DFT results

When BaSnTi2O6 (P4/mmm) is calculated with r²SCAN, the unit cell volume (Z = 1) is 123.9 Å³.